Within r2SCAN meta-GGA, Li₃Au (Fm3̄m) (uniaxially strained by +3% along [001], zero transverse strain) (remark: doubtful: the differences between the cells may be largely numerical noise or rounding) is found to have a resistivity times mean free path, ρλ (mean over directions) of 12.76 10⁻¹⁶ Ω m², a resistivity times mean free path, ρλ (in the basal plane) of 12.71 10⁻¹⁶ Ω m² and a resistivity times mean free path, ρλ (along c) of 12.85 10⁻¹⁶ Ω m².